| Crystal | Space group | Functional | Remark | Result |
|---|---|---|---|---|
| ZnTm | No. 221 | vdW-DF2 | - | unit-cell volume (2 atoms) 46.46 Å³ |
| CoPtHf4 | No. 123 | rMS-RPBEl | - | unit-cell volume (Z = 1) 110.3 Å³; volume per atom 18.38 Å³ |
| Ge2ZrHfO6 | No. 25 | PBEsol | - | unit-cell volume 136.8 Å³; number of formula units Z 1 |
| GaCuSc6C2 | No. 225 | r2SCAN | - | unit-cell volume (40 atoms) 714.8 Å³; volume per atom 17.87 Å³ |
| Pt2Sn2TaTe10 | No. 12 | rev-vdW-DF2 | - | unit-cell volume (Z = 2) 844.7 Å³ |
| Hf3TiPb2 | Fmm2 | r2SCAN | - | unit-cell volume 536.9 Å³; number of formula units Z 4 |
| PbGeSi6 | No. 8 | optB86b-vdW | - | unit-cell volume 366.2 Å³; number of formula units Z 2; volume per atom 22.89 Å³ |
| ZrSr2O4 | No. 55 | SevenNet-l3i5 (machine-learned potential) | - | unit-cell volume 216.0 Å³; number of atoms in the cell 14 |
| sudburyite (PdSb) | No. 194 | rSCAN | - | unit-cell volume 82.56 Å³; number of formula units Z 2 |
| SrCs2GeO4 | No. 14 | r2SCAN | - | unit-cell volume 648.0 Å³; number of atoms in the cell 32 |
| InSeBr | No. 11 | PET-OMat-S+D3(BJ) (machine-learned potential) | - | unit-cell volume (6 atoms) 167.5 Å³; volume per atom 27.92 Å³ |
| CuAu-ordered InGaP2 | P-4m2 | GFN1-xTB (tight binding) | - | unit-cell volume (4 atoms) 96.25 Å³ |
| Ba2Ge2AsP3 | No. 5 | r2SCAN | - | unit-cell volume (16 atoms) 425.4 Å³; volume per atom 26.59 Å³ |
| Hg3LiO2 | No. 166 | r²SCAN+rVV10 | - | unit-cell volume (hexagonal axes) 349.7 Å³; number of formula units Z 3 |
| PmAlO3 | P63/mmc | r2SCAN | - | unit-cell volume (Z = 2) 126.7 Å³; volume per atom 12.67 Å³ |
| CrMo2WN4 | No. 156 | PBE | doubtful | unit-cell volume 77.56 Å³; number of atoms in the cell 8; volume per atom 9.695 Å³ |
| Ni2Pd5 | No. 139 | SevenNet-0 (machine-learned potential) | - | unit-cell volume (14 atoms) 198.0 Å³ |
| VTl3S4 | No. 217 | HSEsol | - | unit-cell volume (Z = 2) 416.8 Å³ |
| L12 Pd3Au | Pm-3m | PET-OMat-S (machine-learned potential) | - | unit-cell volume (Z = 1) 63.70 Å³ |
| AlGa6Co16Zr6 | No. 225 | PBE | - | unit-cell volume 1581 Å³; number of atoms in the cell 116 |
| GaSc2N3 | No. 164 | PET-OMat-S (machine-learned potential) | - | unit-cell volume (6 atoms) 65.75 Å³; volume per atom 10.96 Å³ |
| AlB2 | No. 191 | PET-OMAD-S (machine-learned potential) | - | unit-cell volume 25.37 Å³; number of formula units Z 1 |
| Al3PSb2 | I-4m2 | r2SCAN | - | unit-cell volume 314.7 Å³; number of atoms in the cell 12 |
| HgCsBrICl | No. 11 | PBEsol | - | unit-cell volume (Z = 2) 420.0 Å³ |
| HfSTe | P3m1 | PBE+D3(BJ) | - | unit-cell volume 75.35 Å³; number of formula units Z 1 |
| Al4CuPtY2 | No. 38 | PBEsol | - | unit-cell volume (16 atoms) 289.9 Å³ |
| BiCo2Te | No. 187 | r2SCAN | - | unit-cell volume (4 atoms) 77.48 Å³ |
| C7H4Cl2O | No. 4 | CHGNet 0.3.0+D3(BJ) (machine-learned potential) | - | unit-cell volume (28 atoms) 330.0 Å³; volume per atom 11.79 Å³ |
| Ca2InGa | Fm-3m | r2SCAN | - | unit-cell volume (16 atoms) 422.2 Å³; volume per atom 26.39 Å³ |
| Cd2CaSb2 | No. 12 | PBE | - | unit-cell volume (10 atoms) 294.9 Å³ |
| SnSi3 | P3m1 | PET-OMAD-S (machine-learned potential) | - | unit-cell volume 92.99 Å³; number of formula units Z 1 |
| NaKGeF6 | No. 216 | PET-MAD-S 1.6+D3(BJ) (machine-learned potential) | - | unit-cell volume 522.3 Å³; number of formula units Z 4 |